Computed values

r2SCAN gives barium silver mercury oxide (BaAg2Hg2O4) (space group P4/nbm) a volume of the unit cell of 329.9 Å³ and a number of formula units Z of 2. OFR2 gives Be2Zn3SSe4 (space group R3m) a volume of the unit cell (hexagonal axes, 30 atoms) of 589.4 Å³. LDA predicts that C4H4Cl2HgN2 (space group C2/c) has a volume of the unit cell of 624.4 Å³ and a number of atoms in the cell of 52. PET-MAD-S 1.6 (machine-learned potential) gives SrCa2P2 (space group P-3m1) a volume of the unit cell (5 atoms) of 143.2 Å³ and a volume per atom of 28.63 Å³. HSE06 gives Sc2S3 (space group Pbcn) a volume of the unit cell (Z = 4) of 409.0 Å³. PBEsol predicts that CN3Nb2V2 (space group P4mm) has a volume of the unit cell (8 atoms) of 77.79 Å³ and a volume per atom of 9.724 Å³. PBE+U predicts that europium bismuth antimonide (Eu3BiSb5) (space group P2_1/m) has a volume of the unit cell (18 atoms) of 559.6 Å³ and a volume per atom of 31.09 Å³. GFN1-xTB (tight binding) gives Al2AsGa2P3 (space group Pm) a volume of the unit cell of 176.3 Å³, a number of formula units Z of 1 and a volume per atom of 22.04 Å³. PBE+D3(BJ) predicts that magnesium zinc oxide (MgZnO2) (space group Ima2) has a volume of the unit cell of 405.4 Å³ and a number of formula units Z of 8. WC predicts that Ge2O8TiZr (space group Immm) has a volume of the unit cell of 257.2 Å³ and a number of formula units Z of 2. r2SCAN+D3(BJ) gives C18H10Cl2O2S2 (space group P-1) a volume of the unit cell (34 atoms) of 373.4 Å³. HSE06 predicts that Ta3Cu2 (space group I4/mmm) has a volume of the unit cell (Z = 2) of 157.3 Å³. PET-OMat-S (machine-learned potential) gives the V-Cr-Co-Al compound V2CrCo6Al3 (space group Immm) a volume of the unit cell (Z = 2) of 283.0 Å³. PBE+D3 predicts that CuBr (space group R3m) has a volume of the unit cell (hexagonal axes) of 350.6 Å³, a number of formula units Z of 9 and a volume per atom of 19.48 Å³. SevenNet-0 (machine-learned potential) predicts that alpha-Si3N4 (space group P31c) has a volume of the unit cell (Z = 4) of 298.8 Å³ and a volume per atom of 10.67 Å³. r2SCAN gives BiO6SbSr2 (space group R-3) a volume of the unit cell (hexagonal axes) of 444.0 Å³ and a number of formula units Z of 3.